Fm-3m ZrN(100) on Pm-3m YZn(100); r2SCAN+rVV10; work of interfacial separation: 2.08 J/m²; shortest interfacial contact distance: 2.11 Å; junction contact potential: -2.10 eV
K2CdFeCl6 (space group P-1); HSE06; maximum absolute site-projected moment within Fe spheres: 3.59 μB
NiWO4 (space group C2/m); r2SCAN+U; square root of the per-axis mean-square displacement (MSD) of Ni at 298 K: 0.068 Å; square root of the per-axis mean-square displacement (MSD) of W at 298 K: 0.060 Å; square root of the per-axis mean-square displacement (MSD) of O at 298 K: 0.086 Å
Ca3MnO4 (space group C2/m); r2SCAN+U and HSE06; static dielectric constant ε_0: 18.5